{"compound": "orthorhombic CdZn₃Se₃Te", "space_group": "Pmm2, no. 25", "system": "+1.2% uniaxial strain parallel to [010]", "method": "r2SCAN", "lowest zone-center optical phonon frequency (negative if imaginary) [cm-1]": 45.93}
{"compound": "tetragonal Cd₄SSe₂Te", "space_group": "P4̄m2, no. 115", "system": "at a pressure of 4 GPa", "method": "PET-OMAD-S (machine-learned potential)", "lowest zone-center optical phonon frequency (negative if imaginary) [cm-1]": 20.29}
{"compound": "CaHgCl2", "space_group": "R-3m", "system": "+2.25% shear strain between [0001] and [11-20]", "method": "PBEsol", "lowest zone-center optical phonon frequency (negative if imaginary) [cm-1]": 12.16, "average electronic part of the relative permittivity": 3.321, "long-wavelength refractive index n∞ averaged over polarisation directions": 1.822}
{"compound": "rhombohedral Mg₂YBiO₆", "space_group": "R3, no. 146", "method": "PET-OMat-S (machine-learned potential)", "lowest zone-center optical phonon frequency (negative if imaginary) [cm-1]": 157.8}
{"compound": "tetragonal HgF", "space_group": "I4/mmm, no. 139", "system": "at a pressure of 2 GPa", "method": "r2SCAN+D3(BJ)", "lowest zone-center optical phonon frequency (negative if imaginary) [cm-1]": 44.92}
{"compound": "orthorhombic RbO₂Cl", "space_group": "Cmcm, no. 63", "method": "r2SCAN+D4", "lowest zone-center optical phonon frequency (negative if imaginary) [cm-1]": 27.09, "average electronic part of the relative permittivity": 2.486, "long-wavelength refractive index n∞ averaged over polarisation directions": 1.577}
{"compound": "orthorhombic Zr₂AuAg", "space_group": "Cmmm, no. 65", "system": "with the lattice vectors of Zr₂AuZn", "method": "PBEsol", "lowest zone-center optical phonon frequency (negative if imaginary) [cm-1]": 87.60}
{"compound": "Sc3NiAl3Si2", "space_group": "P-62m", "method": "PBEsol", "lowest zone-center optical phonon frequency (negative if imaginary) [cm-1]": 171.1, "ρph(300 K) in the ab plane [μΩ·cm]": 24.81, "c-axis electron-phonon resistivity at 300 K [μΩ·cm]": 45.10, "EPC constant λ": 0.310, "electron mean free path at 300 K [nm]": 7.497}
{"compound": "tetragonal Zr₂NbAg", "space_group": "P4/mmm, no. 123", "method": "PBEsol", "lowest zone-center optical phonon frequency (negative if imaginary) [cm-1]": 118.1, "ρph(300 K) in the ab plane [μΩ·cm]": 39.75, "c-axis electron-phonon resistivity at 300 K [μΩ·cm]": 38.39, "EPC constant λ": 0.828, "electron mean free path at 300 K [nm]": 2.812}
{"compound": "Sc2GeO2", "space_group": "I4/mmm", "method": "MACE-MPA-0 (machine-learned potential)", "lowest zone-center optical phonon frequency (negative if imaginary) [cm-1]": 66.45}
{"compound": "LiAgGa2S4", "space_group": "I-4", "method": "r2SCAN+D3(BJ)-ATM", "lowest zone-center optical phonon frequency (negative if imaginary) [cm-1]": 61.57, "average electronic part of the relative permittivity": 5.364, "long-wavelength refractive index n∞ averaged over polarisation directions": 2.316, "birefringence n∥ − n⊥ relative to the optic axis": -0.005}
{"compound": "rhombohedral In₂Al₃P₄Sb", "space_group": "R3m, no. 160", "method": "PET-OMat-S (machine-learned potential)", "lowest zone-center optical phonon frequency (negative if imaginary) [cm-1]": 39.93}